Computed values

Compound; Space group; Functional; Result
Sn5ZnP2BiAs; Amm2; PET-MAD-S 1.6 (machine-learned potential); "volume of the unit cell 548.0 Å³; number of atoms in the cell 20"
AuIn2; I4/mcm; DFT-r2SCAN; "conventional cell volume 266.7 Å³; number of atoms in the cell 12"
InAl2As3; Pmn21; DFT (LDA); volume of the unit cell (Z = 2) 286.8 Å³
calcium ruthenium silicide (CaRuSi); Pnma, orthorhombic; DFT-r2SCAN; "unit cell volume 213.5 Å³; number of atoms in the cell 12; volume per atom 17.79 Å³"
ScGa2YN4; Pmm2; MACE-MPA-0 (machine-learned potential); unit cell volume (8 atoms) 112.4 Å³
rhombohedral BTO; R3m, rhombohedral; CHGNet 0.3.0 (machine-learned potential); unit cell volume (hexagonal axes, 15 atoms) 203.4 Å³
germanium diselenide (GeSe2); Ibam, orthorhombic; MACE-MPA-0+D3(BJ) (machine-learned potential); unit-cell volume (12 atoms) 348.4 Å³
MgHg3SeTe3; Cm, monoclinic; SG4; "volume of the conventional unit cell (16 atoms) 519.3 Å³; volume per atom 32.46 Å³"
ZnInGaP4H4; I-4, tetragonal; DFT-HSE06; unit-cell volume (Z = 2) 394.2 Å³
barium lanthanum magnesium sulfide (BaLa2MgS5); I4/mcm, tetragonal; PET-OMAD-S (machine-learned potential); "volume of the unit cell 866.2 Å³; number of atoms in the cell 36"
vanadium phosphide (V3P5); Cm, monoclinic; DFT-r2SCAN; "volume of the unit cell 214.1 Å³; number of atoms in the cell 16; volume per atom 13.38 Å³"
CaV2O(PO4)2; Pnma, orthorhombic; r²SCAN+U; "volume of the unit cell 672.6 Å³; number of formula units Z 4"
RbK4CuO2Se; P4/mmm; r²SCAN+D4; "unit cell volume (Z = 1) 249.1 Å³; volume per atom 27.68 Å³"
K3Sc3Te5Se; Cm, monoclinic; PET-OMat-S (machine-learned potential); "unit-cell volume 768.1 Å³; number of formula units Z 2"
SnNb2SbO7F; P21; DFT-HSE06; "conventional cell volume 342.7 Å³; number of formula units Z 2; volume per atom 14.28 Å³"
lead phosphide (Pb3P4); P-43m, cubic; r²SCAN+D3(BJ); "unit cell volume 190.1 Å³; number of atoms in the cell 7"
intermetallic ZrTaNbGa9; Cm, monoclinic; PET-OMat-S (machine-learned potential); "cell volume 397.2 Å³; number of formula units Z 2; volume per atom 16.55 Å³"
intermetallic Ni5Rh6Be5; P4/mmm, tetragonal; DFT-r2SCAN; "unit cell volume 172.8 Å³; number of atoms in the cell 16"
lanthanum iron oxide (La3Fe2O7); I4/mmm, tetragonal; MACE-MPA-0 (machine-learned potential); "unit cell volume 319.4 Å³; number of atoms in the cell 24"
SrGeS3; Pm-3m; MACE-MPA-0 (machine-learned potential); "unit cell volume 111.7 Å³; number of atoms in the cell 5"
La2Ni2AsSb; Amm2, orthorhombic; MACE-MPA-0 (machine-learned potential); "unit cell volume 267.6 Å³; number of formula units Z 2; volume per atom 22.30 Å³"
MgNiCrO4; Imma; DFT-r2SCAN; unit-cell volume (Z = 4) 283.9 Å³
α-zinc orthophosphate; C2/c, monoclinic; DFT-HSE06; unit cell volume (52 atoms) 694.7 Å³
intermetallic YCoCu; Imma, orthorhombic; MACE-MPA-0 (machine-learned potential); "volume of the unit cell (Z = 4) 190.4 Å³; volume per atom 15.87 Å³"
TlCuCd2As2Se6; I-42m, tetragonal; DFT-r2SCAN; "unit cell volume 1288 Å³; number of atoms in the cell 48"
WPtCuZn; F-43m; DFT-HSE06; volume of the conventional unit cell (16 atoms) 228.8 Å³
ordered Zr0.5Ti0.5O2; P2/c, monoclinic; DFT-HSE06; unit-cell volume (12 atoms) 126.1 Å³
Ba3Zn3Bi4; P21/m; DFT-r2SCAN; unit cell volume (20 atoms) 693.6 Å³
HfTi2GeO8; C222, orthorhombic; DFT-PBEsol; "unit cell volume (24 atoms) 282.5 Å³; volume per atom 11.77 Å³"
AsSeBr; P21/m; DFT (LDA); "conventional cell volume 147.6 Å³; number of formula units Z 2"
NiGa2; Fm-3m; DFT-r2SCAN; "cell volume V 178.1 Å³; number of atoms in the cell 12"
calcite-type gallium borate; R-3c, rhombohedral; RPBE; cell volume V (hexagonal axes, Z = 6) 275.9 Å³